We ran rVV10 on SbGaSSe2 (space group R3m) (remark: without LO-TO splitting) and found that its highest-frequency Γ mode without LO–TO splitting is 365 cm^-1. We ran r2SCAN on Mo5V2 (space group C2/m) and found that its closest V–Mo contact distance is 2.67 Å and its minimum Mo–Mo interatomic distance is 2.69 Å. We ran r²SCAN+rVV10 with HSE06 band edges on the CuAlSe2(101)/BaSnO3(110) heterojunction and found that its valence band offset ΔE_v (positive if lower in BaSnO3) is 2.54 eV and its conduction band offset ΔE_c (positive if lower in BaSnO3) is 2.26 eV. We ran r2SCAN on AgBa2O2F (space group R-3m) and found that its Ag root mean square displacement (1D RMSD) at 0 K is 0.049 Å, its Ba root mean square displacement (1D RMSD) at 0 K is 0.042 Å, its O root mean square displacement (1D RMSD) at 0 K is 0.064 Å and its F root mean square displacement (1D RMSD) at 0 K is 0.080 Å. When C14H17N3O4 (space group P-1) is calculated with r²SCAN+rVV10, the calculated E_g (direct) is 2.38 eV. When VSnMgCuO6 (space group P-1) is calculated with r²SCAN+U, the highest magnetic moment on any atom is 0.57 μB and the J_s is 0.00 T. We ran r²SCAN+U+rVV10 on C14H26MnO20S2 (space group P-1) and found that its total magnetic moment per atom is 0.08 Bohr magnetons per atom. When In3AlGaPAs4 (space group C2) (-4.5% biaxial strain in the (100) plane) is calculated with PBEsol, the total energy per atom referenced to zero strain is 32.36 meV/atom and the ⟨σ_∥⟩ (tension positive) is -4.679 GPa.